r2SCAN+rVV10 predicts that Ag3Cd5Ga9Te20 (space group R3) has a conventional cell volume (hexagonal axes, Z = 3) of 3442 Å³. DFT (PBEsol) predicts that tetragonal RhCuAl$_{6}$ (space group No. 123) has a conventional cell volume of 115.7 Å³ and a number of formula units Z of 1. DFT (PBEsol) predicts that rhombohedral CdPb$_{4}$S$_{4}$Se (space group No. 160) has a conventional cell volume (hexagonal axes, Z = 3) of 748.6 Å³. DFT-LDA predicts that InAl4N2P3 (space group R3m) has a conventional cell volume (hexagonal axes, 30 atoms) of 503.4 Å³ and a volume per atom of 16.78 Å³. PET-OMat-S (machine-learned potential) gives hexagonal CoSe (space group No. 194) a conventional cell volume of 58.94 Å³, a number of atoms in the cell of 4 and a volume per atom of 14.74 Å³. r2SCAN+rVV10 gives monoclinic Ba$_{5}$PI$_{5}$ (space group No. 12) a conventional cell volume (22 atoms) of 956.3 Å³. DFT (r2SCAN) gives tetragonal LiTi$_{2}$Ir$_{3}$ (space group No. 123) a conventional cell volume (Z = 1) of 83.70 Å³. r2SCAN+rVV10 predicts that tetragonal PdNi$_{3}$ (space group No. 139) has a conventional cell volume of 185.7 Å³ and a number of formula units Z of 4. r2SCAN+D3(BJ) predicts that triclinic C$_{11}$H$_{15}$AgCl$_{2}$N$_{2}$O$_{2}$ (space group No. 1) has a conventional cell volume (33 atoms) of 324.4 Å³. r2SCAN+D3(BJ) predicts that rhombohedral AlSe (space group No. 160) has a conventional cell volume (hexagonal axes) of 298.3 Å³ and a number of formula units Z of 6. DFT (PBEsol) predicts that orthorhombic ScAlSn (space group No. 63) has a conventional cell volume of 248.5 Å³ and a number of formula units Z of 4. DFT (PBEsol) gives rhombohedral GaLuO$_{3}$ (space group No. 161) a conventional cell volume (hexagonal axes) of 332.9 Å³ and a number of atoms in the cell of 30.